Calculated properties

At the GGA-PBE level, Sr2FeTaO6 in I4/m shows a cell volume V (Z = 2) of 256.8 Å³.
At the TM level, cubic AgSnBi in F-43m, No. 216 shows a volume of the unit cell of 318.0 Å³ and a number of atoms in the cell of 12.